Calculated properties

| compound | space group | case | method | remark | average electron effective mass [mₑ] | experimental value |
|---|---|---|---|---|---|---|
| ordered Sn$_{0.5}$Si$_{0.5}$O$_2$ | No. 82 | -2.4% [001] uniaxial strain | GLLB-SC | - | 0.67 | - |
| InCl | Fm-3m | - | DFT-PBE | - | 0.30 | - |
| B2PSb | R3m | -3% uniaxial strain along [0001] | PBE+D3 | - | 0.35 | - |
| Li$_2$CN$_2$ | No. 139 | under 6 GPa pressure | DFT-PBEsol | - | 0.69 | - |
| rock-salt SrTe | Fm-3m | +1.6% biaxial strain in the (001) plane, other dimensions held | DFT-PBEsol | doubtful | 0.35 | - |
| 8H-ZnS | - | - | BLYP+D3 | - | 0.17 | ZnS (phase not stated): electron mass = 0.28 m_e (300 K) |
| Y$_2$FeN$_3$ | No. 71 | - | DFT-r2SCAN | - | 0.44 | - |
| half-Heusler TiNiGe | No. 216 | - | DFT-PBEsol | - | 0.88 | - |
| Al2S3 | R-3c | - | DFT (LDA) | - | 0.44 | - |
| Bi2SiO5 | Cmcm | - | DFT-r2SCAN | - | 0.57 | - |
| CaZn2As2 | P-3m1 | on the lattice of CaZn2P2 | revTPSS | - | 0.30 | - |
| rock-salt BaS | Fm-3m | +1.5% biaxial strain in the (111) plane, other dimensions held | DFT-PBE | - | 0.44 | - |
| Mg2SnSiO6 | R3 | - | DFT-PBE | - | 0.37 | - |
| rock salt MgSe | - | - | DFT-PBE | - | 0.29 | - |
| Cd$_2$SeCl$_2$ | No. 156 | - | r2SCAN+rVV10 | - | 0.25 | - |
| cubic double perovskite Cs$_2$BiInBr$_6$ | - | - | r2SCAN+rVV10 | - | 0.29 | - |
| rock salt SrO | - | +0.5% equibiaxial strain in (111) | DFT-PBEsol | - | 0.50 | unstrained SrO (Fm-3m): electron mass = 0.77 m_e (polaron, Hall mobility) |
| ferroelectric LiNbO3 | R3c | at 8 GPa | AM05 | - | 1.04 | - |
| zinc blende BP | - | - | PBE+D3(BJ) | - | 0.31 | electron mass = 0.67 m_e (zincblende, 300 K) |
| antifluorite Li$_2$O | - | - | DFT (LDA) | - | 0.50 | - |
| antifluorite K$_2$Te | - | +2% [001] uniaxial strain | DFT-PBEsol | - | 0.29 | - |
| ordered Sc$_{0.125}$In$_{0.5}$Al$_{0.375}$N | No. 6 | - | DFT (LDA) | - | 0.19 | - |
| GeSiCl | P-3m1 | - | r2SCAN+rVV10 | - | 0.33 | - |
| GaB$_7$N$_8$ | No. 44 | under 1.5 GPa pressure | r2SCAN+D4 | - | 0.56 | - |